First-principles data

| Compound | Symmetry | Case | Theory | Remark | Enthalpy of formation [eV atom⁻¹] |
|---|---|---|---|---|---|
| YZnPS | P3m1, #156 | - | r²SCAN | - | -1.4 |
| rhombohedral La2NiMnO6 | R-3 | - | r²SCAN | - | -2.8 |
| NaBSe3 | Cc, #9 | treated as non-magnetic | r2SCAN+rVV10 | - | -0.5 |
| K2RuPbH6 | Fm-3m, #225 | - | r2SCAN+rVV10 | - | -0.1 |
| AlIn3 | Pm-3m | - | r²SCAN | doubtful: it includes the strain energy of another functional's geometry | 0.1 |
| ScYAlN3 | P3m1, #156 | - | PW91 | doubtful: it includes the strain energy of another functional's geometry | -1.5 |
| Cd3AsAt3 | Amm2 | - | r2SCAN+rVV10 | - | -0.4 |
| BaCu2O3 | C2/c | - | r²SCAN | - | -1.5 |
| RhCuAl2 | P4/mmm, #123 | - | PET-OMat-S (machine-learned potential) | - | -0.6 |
| TlAuBr3 | C2/m | - | r2SCAN+rVV10 | - | -0.5 |
| PSBr | Pbcm, #57 | - | rev-vdW-DF2 | - | -0.2 |
| Mn3NiP4 | Pm, #6 | - | GGA-PBE | - | -0.6 |